Simulation summary

compound	symmetry	functional	remark	net moment [μB/formula unit]
Ce₃Y₄O₁₂	R3	r2SCAN	-	0.00
Mn₂FePd₉	P-3m1	rVV10	another spin order may be lower	13.62
YFe₃Ga₂	P6/mmm	PBE	-	5.24
VO	C2/m	r2SCAN	-	0.00
Pb2TiO4	Imm2	r2SCAN	-	0.00
LuRu₂Si₂	I4/mmm	r2SCAN	-	0.00
Na₂FeAlO₄	P4₁	r²SCAN+U	-	0.00
HgAl₂(PO₄)₂	I-42m	r2SCAN	-	0.00
Sr₂HfRuO₆	I4/m	LDA	-	1.86
Ca4Ti3VN8	P4mm	r2SCAN	-	0.00
Hf₂Ti₃NbN₆	C2/m	r2SCAN	-	0.00
Ca6La6ScGa6Al6Hf6SbO48	R-3	r²SCANh	-	0.00
Mg₆PdTi₅Br₃₆	P321	HSEsol	-	0.00
EuHg	Pm-3m	r2SCAN	other calculations of this phase find no net moment	7.06
Ni₁₆AlSi₇O₃₂	Cm	r²SCAN+U	the magnetic order is undecided	1.00
Li₂Mg₃Si₂	P4₂mc	r²SCANh	-	0.00
RbPaO3	R-3m	r2SCAN	-	0.00
MoReSe₄	P-6m2	LDA	-	0.00
BaCa₂CuSnSiO₈	P3	r2SCAN	another spin order may be lower	1.00
Ni₃Te₅	P6₃/mmc	r²SCAN+rVV10	-	0.00
NdGaO3	Pnma	PBE0	other calculations of this phase find no net moment	3.0
KSmO2	R-3m	HSE06	other calculations of this phase find no net moment	5.0
TiVPt14	Imm2	r2SCAN	another spin order may be lower	0.79
orthorhombic lutetium orthoaluminate	-	HSE06	-	0.00